Computed values

Formula; Functional; Formation energy per atom [eV atom⁻¹]
FeOCl-type TiNBr; r2SCAN+rVV10; -1.64